Computed values

We ran r2SCAN+rVV10 on RbFeSe2 [Immm] and found that its volume is 28.9 Å³ per atom.